CaB6O4N4 in C2/c was studied in DFT-HSE06, where its volume per atom equals 10 Å³/atom. Within DFT-HSE06, Y on Sr's site in SrSeO4 in P21/c is found to have an E(1+/1-) - E_VBM of 4.45 eV and an E_CBM - E(1+/1-) of 1.51 eV. a-Al0.61Zr0.32Nb0.07O1.73 was studied in r2SCAN+rVV10 (remark: a learned potential made the glass), where its mass density (ρ) equals 4.22 g/cm3. Within DFT-r2SCAN, Ga5Pt3Ca2 in Ibam is found to have an electric field gradient (EFG) Vzz at calcium nuclei of 1.37 ×10²¹ V/m², a (Vxx − Vyy)/Vzz at the Ca site of 0.32, an unsigned quadrupole coupling constant (QCC) of Ca of 1.35 MHz and a highest pure quadrupole resonance frequency of calcium of 0.287 MHz.